{"formula": "HfSnO4", "sg": "I4_1/amd", "xc": "hybrid DFT (HSE06)", "theoretical band gap [eV]": 4.24}
{"formula": "vanadium trioxide (V2O3)", "sg": "P-1", "case": "at 300 K", "xc": "r2SCAN+U", "median mean free path of heat-carrying phonons [nm]": 41, "median v_g of heat-carrying phonons [km/s]": 3.9, "median relaxation time of heat-carrying phonons [ps]": 9.2}
{"formula": "Y5Co2B6", "sg": "R-3m", "xc": "DFT (r2SCAN)", "bulk resistivity times mean free path along the axis where the product is largest [×10⁻¹⁶ Ω m²]": 91.4}
{"formula": "NbMoS4", "sg": "P-3m1", "xc": "rev-vdW-DF2", "density of states N(E) averaged over approximately E_F ± 0.4 eV [states/eV per atom]": 0.371}
{"formula": "YRhInGa4", "sg": "P4/mmm", "xc": "DFT (r2SCAN)", "spectral position of the reflectivity minimum [nm]": 450, "reflectance at the dip [%]": 49}
{"formula": "BaGaGeH", "sg": "P3m1", "xc": "DFT (r2SCAN)", "Ba root mean square displacement (1D RMSD) at 298 K [Å]": 0.097, "Ga root mean square displacement (1D RMSD) at 298 K [Å]": 0.092, "Ge root mean square displacement (1D RMSD) at 298 K [Å]": 0.094, "H root mean square displacement (1D RMSD) at 298 K [Å]": 0.152}
{"formula": "ScAg3As2O8", "sg": "C2/m", "xc": "MACE-MPA-0 (machine-learned potential)", "atomic volume [Å³/atom]": 14.2}
{"formula": "V3Sb(PO4)4", "sg": "Pm", "xc": "hybrid DFT (HSE06)", "largest magnitude of the magnetisation integrated over one V-centred atomic sphere [μB]": 1.54}
{"formula": "CaNi3As2", "sg": "C2/m", "xc": "DFT (r2SCAN)", "bare intraband plasma frequency ħω_p [eV]": 2.94, "smallest principal value of unscreened ħω_p [eV]": 2.46, "lowest plasmon energy [eV]": 16.74, "localized surface plasmon resonance quality factor −ε_1/ε_2 at 633 nm": 0.10, "α_s (opaque sample) [%]": 45, "luminous transmittance T_lum for a 10 nm thin film [%]": 37}
{"formula": "Hf3PbC2", "sg": "P6_3/mmc", "xc": "DFT (r2SCAN)", "magnetic moment [μ_B/atom]": 0.00}
{"formula": "GdZnTl", "sg": "P6_3/mmc", "xc": "DFT (r2SCAN)", "electronic density of states N(E_F) with SO coupling [per eV per atom]": 0.40}
{"formula": "Zn4Se3S", "sg": "R3m", "xc": "GW (G0W0 from r2SCAN)", "theoretical band gap [eV]": 2.79}
{"formula": "Ag2CdGeTe4", "sg": "I-42m", "xc": "DFT (LDA)", "atomic volume [Å³/atom]": 30.4}
{"formula": "La2YAlC", "sg": "P4/mmm", "xc": "DFT (r2SCAN)", "V_zz at the Al nucleus [×10²¹ V/m²]": -0.35, "Al quadrupolar asymmetry parameter η_Q": 0.00, "modulus of the aluminum nuclear quadrupole coupling e²Qq/h [MHz]": 1.23, "highest zero-field quadrupole resonance frequency of the Al nuclei [MHz]": 0.369, "V_zz at the C nucleus [×10²¹ V/m²]": 0.10, "C quadrupolar asymmetry parameter η_Q": 0.00}
{"formula": "W2MoSiC4", "sg": "P3m1", "xc": "DFT-PBEsol", "density of states N(E) averaged over approximately E_F ± 0.4 eV [states/eV per atom]": 0.498}
{"formula": "rhombohedral samarium oxyfluoride", "case": "O vacancy defect", "xc": "r2SCAN with HSE06 band edges", "remark": "further charges may be stable", "emission bandwidth at 300 K for hole capture by a center of charge +1 [eV]": 0.75}